DFT results

Within HSE06, Bi2Si2O7 in C2/m is found to have a unit cell volume of 306.5 Å³, a number of atoms in the cell of 22 and a volume per atom of 13.93 Å³.